Calculated properties

GGA-PBEsol gives Fe2SbAsS2 in P-1 a cell volume of 180.3 Å³ and a number of atoms in the cell of 12.
r²SCAN predicts that Zr$_{2}$Hf$_{2}$C$_{3}$O in C2/m has a cell volume (16 atoms) of 201.1 Å³.
r²SCAN gives Ni$_{5}$Co$_{3}$Ge$_{2}$Si$_{2}$ in P3m1 a cell volume of 131.3 Å³ and a number of formula units Z of 1.
PET-OMat-S (machine-learned potential) predicts that NiCu3 in I4/mmm has a cell volume of 91.80 Å³ and a number of atoms in the cell of 8.
r²SCAN gives α-BeSO$_{4}$ a cell volume (12 atoms) of 139.6 Å³ and a volume per atom of 11.63 Å³.
GGA-PBE predicts that PtK$_{2}$C$_{2}$ in P-3m1 has a cell volume of 122.7 Å³ and a number of atoms in the cell of 5.
rVV10 predicts that V$_{3}$Ta$_{3}$Se$_{4}$ in Amm2 has a cell volume (20 atoms) of 373.9 Å³.
GGA-PBEsol predicts that Pd$_{2}$Ti$_{2}$GeSi in Pmc2$_{1}$ has a cell volume (12 atoms) of 177.7 Å³ and a volume per atom of 14.81 Å³.